Calculated properties

RbSnGaF6 (rubidium tin gallium fluoride) (#1); DFT (PBEsol); m_e* 0.98 mₑ
Ga2AlCrO6 (gallium aluminum chromium oxide) (#146); r2SCAN + SOC; magnetic anisotropy energy density 0.013 MJ/m³; magnetocrystalline anisotropy energy 0.0079 meV per magnetic atom
Sr6Ge2O (#14); r2SCAN+rVV10; G 21 GPa; Young's modulus E 50 GPa
Rb2HI (#166); HSE06 hybrid DFT; computed bandgap 4.43 eV